Crystal  Space group  System  Functional  Cell volume per atom [Å³/atom]
Mg3ZnSe2S2  No. 6  superlattice, 2/2 stacking  HSE06  23.6